Calculations on Rb$_2$PbO$_3$ [Cmc2$_1$, No. 36] with r2SCAN yield an electronic part of the relative permittivity (ε$_{el}$) of 3.45, an ε$_{ion}$ of 6.06, an index of refraction (n) of 1.86, a Δn of 0.231, a normal-incidence reflectivity from ε$_∞$ of 0.090 and an optical polarizability of 13.1 Å³ per formula unit.
With r2SCAN, we obtain for calcium acetylide (CaC$_2$) [Immm, No. 71] an electronic part of the relative permittivity (ε$_{el}$) of 3.65, an ε$_{ion}$ of 5.18, an index of refraction (n) of 1.91, a Δn of 0.252, a normal-incidence reflectivity from ε$_∞$ of 0.098 and an optical polarizability of 5.50 Å³ per formula unit. In the lab, CaC2 (orthorhombic) shows a size of the birefringence of 0.05. In the lab, CaC2 (tetragonal, I4/mmm) shows a refractive index of 1.75 (at 589 nm, single value).
With r²SCAN and r²SCAN+rVV10, we obtain for BiSiTe$_3$ [P-31m, No. 162] an electronic part of the relative permittivity (ε$_{el}$) of 13.3, an ε$_{ion}$ of 12.6, an index of refraction (n) of 3.64, a Δn of 0.864, a normal-incidence reflectivity from ε$_∞$ of 0.324 and an optical polarizability of 32.3 Å³ per formula unit.
With r2SCAN, we obtain for Y2(CN2)3 [R-3c] an electronic part of the relative permittivity (ε$_{el}$) of 3.50, an ε$_{ion}$ of 4.77, an index of refraction (n) of 1.87, a Δn of 0.532, a normal-incidence reflectivity from ε$_∞$ of 0.092 and an optical polarizability of 19.4 Å³ per formula unit.
With r²SCAN and HSE06, we obtain for NaCu(IO$_3$)$_3$ [P-1, No. 2] an electronic part of the relative permittivity (ε$_{el}$) of 3.58, an ε$_{ion}$ of 5.77, an index of refraction (n) of 1.89, a Δn of 0.107, a normal-incidence reflectivity from ε$_∞$ of 0.095 and an optical polarizability of 23.0 Å³ per formula unit.
With HSE06, we obtain for BaYAgSe$_3$ [Cmcm, No. 63] an electronic part of the relative permittivity (ε$_{el}$) of 6.33, an index of refraction (n) of 2.52, a Δn of 0.121, a normal-incidence reflectivity from ε$_∞$ of 0.186 and an optical polarizability of 24.4 Å³ per formula unit.
Calculations on ZnSn$_2$Se$_4$ [C2, No. 5] with r²SCAN and r²SCAN+rVV10 yield an electronic part of the relative permittivity (ε$_{el}$) of 12.1, an ε$_{ion}$ of 7.30, an index of refraction (n) of 3.48, a Δn of 1.647, a normal-incidence reflectivity from ε$_∞$ of 0.306 and an optical polarizability of 37.5 Å³ per formula unit.
With r2SCAN, we obtain for silver potassium carbonate (KAgCO$_3$) [Pcca, No. 54] an electronic part of the relative permittivity (ε$_{el}$) of 3.27, an ε$_{ion}$ of 2.87, an index of refraction (n) of 1.81, a Δn of 0.048, a normal-incidence reflectivity from ε$_∞$ of 0.083 and an optical polarizability of 8.84 Å³ per formula unit.